Task: estimate the HSE06 result for RhAu2Zn3 in P4/mmm.
Answer: volume of the unit cell (Z = 1) 90.39 Å³

Task: estimate the r²SCAN result for Li2InAlTe4 in I-4.
Answer: volume of the unit cell 508.0 Å³, number of formula units Z 2 and volume per atom 31.75 Å³

Q: What does r²SCAN give for HfFeB₂ in Pnma?
A: The volume of the unit cell (Z = 4) is 163.8 Å³ and the volume per atom is 10.24 Å³.

Q: What does PBEsol give for Ti₃Al₄ in C2/m?
A: The volume of the unit cell is 222.4 Å³ and the number of formula units Z is 2.

Task: estimate the r²SCAN result for Na₂AlGaP₂H₂ in Cm.
Answer: volume of the unit cell 547.9 Å³, number of formula units Z 4 and volume per atom 17.12 Å³

Task: estimate the SevenNet-0 (machine-learned potential) result for ScHfIrCu in F-43m.
Answer: volume of the unit cell 275.5 Å³ and number of formula units Z 4

Task: estimate the PBEsol result for Na₂B₂F₇(BF₄) in P1.
Answer: volume of the unit cell 214.9 Å³ and number of atoms in the cell 16

Q: What does r²SCAN give for Ba₄F₄BrClI₂ in I4mm?
A: The volume of the unit cell (24 atoms) is 662.9 Å³.